r2SCAN gives BaUO2(PO4)F [P21/c] an isochoric heat capacity (50 K) of 47 J/(mol K), an isochoric heat capacity (100 K) of 98 J/(mol K), an isochoric heat capacity (200 K) of 153 J/(mol K), an isochoric heat capacity (298 K) of 183 J/(mol K), an isochoric heat capacity (600 K) of 224 J/(mol K) and an isochoric heat capacity (1000 K) of 239 J/(mol K). r2SCAN, harmonic gives PdBe [Pnma] a ratio of the lowest phonon gap's upper edge to its lower (1 if there is no gap) by r2SCAN of 1.76, a zero-point energy by r2SCAN of 55.4 meV per atom and a vibrational entropy at 298 K by r2SCAN of 46.6 J/(mol K). r2SCAN gives Ca2Ir [I4/mcm] an energy above hull of 53 meV/atom, a cohesive energy of 4.08 eV/atom, a states at Fermi level of 0.53 per eV per atom, an unenhanced Sommerfeld coefficient of 3.72 mJ/(mol K²), a density of 5.99 g/cm³ and a formation energy with spin-orbit coupling of -0.294 eV/atom. r2SCAN gives Li2MnPuSe4 [P2/m] an energy above hull of 21 meV/atom, a cohesive energy of 3.84 eV/atom, a states at Fermi level of 0.37 per eV per atom, an unenhanced Sommerfeld coefficient of 6.96 mJ/(mol K²), a density of 5.99 g/cm³ and a formation energy with spin-orbit coupling of -1.375 eV/atom. r2SCAN gives Y3Co2Ga3 [Cmcm] an energy above hull of 63 meV/atom, a cohesive energy of 4.30 eV/atom, a states at Fermi level of 0.53 per eV per atom, an unenhanced Sommerfeld coefficient of 10.00 mJ/(mol K²) and a density of 6.28 g/cm³. PBEsol+DMFT predicts that Ti2Si [I4/mcm] has an electronic heat capacity coefficient γ of 4.059 mJ/(mol K²). As measured, ThSiS (tetragonal, P4/nmm) has a density of 7.37 g/cm³ (powder, experimental density). r2SCAN gives ThSiS [I4/mmm] an energy above hull of 8 meV/atom, a cohesive energy of 6.02 eV/atom, a states at Fermi level of 0.16 per eV per atom, an unenhanced Sommerfeld coefficient of 1.11 mJ/(mol K²), a density of 7.37 g/cm³ and a formation energy with spin-orbit coupling of -1.498 eV/atom. r2SCAN gives YCuGa [P63/mmc] an energy above hull of 21 meV/atom, a cohesive energy of 4.18 eV/atom, a states at Fermi level of 0.52 per eV per atom, an unenhanced Sommerfeld coefficient of 3.66 mJ/(mol K²) and a density of 6.43 g/cm³. r2SCAN+U gives AgNiIrF6 [P-31c] a vibrational entropy (50 K) of 30.6 J/(mol K), a vibrational entropy (100 K) of 80.1 J/(mol K), a vibrational entropy (200 K) of 170.1 J/(mol K), a vibrational entropy (298 K) of 241.2 J/(mol K), a vibrational entropy (600 K) of 383.4 J/(mol K) and a vibrational entropy (1000 K) of 495.0 J/(mol K). r2SCAN gives LaYPd4In2 [P-6m2] an energy above hull of 3 meV/atom, a cohesive energy of 4.52 eV/atom, a states at Fermi level of 0.52 per eV per atom, an unenhanced Sommerfeld coefficient of 9.76 mJ/(mol K²) and a density of 8.68 g/cm³. In the lab, K2S (Fm-3m) shows a heat capacity of 18.193 cal/(mol K) (298 K). PBEsol predicts that antifluorite potassium sulphide (K2S) has a lowest optical phonon at the zone centre (negative if imaginary) of 128.9 cm⁻¹, a mean linear thermal expansion coefficient at 300 K of 26.00 10⁻⁶/K, a mean Grüneisen parameter at 300 K of 1.321, a heat capacity at constant pressure at 300 K of 74.52 J/(mol K) and an entropy at 298.15 K of 117.51 J/(mol K). PBEsol+DMFT gives Ca2Rh3As [R-3m] an electronic heat capacity coefficient γ of 8.316 mJ/(mol K²). PBEsol+DMFT predicts that FeNiP [P-62m] (+1.8% shear strain between [11-20] and [0001]) has an electronic heat capacity coefficient γ of 32.94 mJ/(mol K²). r2SCAN predicts that Ir2In2Ga [Immm] has an energy above hull of 0.0 meV/atom, a cohesive energy of 4.74 eV/atom, a states at Fermi level of 0.35 per eV per atom, an unenhanced Sommerfeld coefficient of 4.10 mJ/(mol K²), a density of 12.71 g/cm³ and a formation energy with spin-orbit coupling of -0.349 eV/atom. r2SCAN predicts that Mg3Rh2Zn4 [C2/m] has an energy above hull of 63 meV/atom, a cohesive energy of 2.79 eV/atom, a states at Fermi level of 0.33 per eV per atom, an unenhanced Sommerfeld coefficient of 7.11 mJ/(mol K²) and a density of 6.71 g/cm³. r2SCAN predicts that V6FeSi [Pm-3] has an energy above hull of 17 meV/atom, a cohesive energy of 4.95 eV/atom, a states at Fermi level of 0.87 per eV per atom, an unenhanced Sommerfeld coefficient of 16.32 mJ/(mol K²) and a density of 6.42 g/cm³.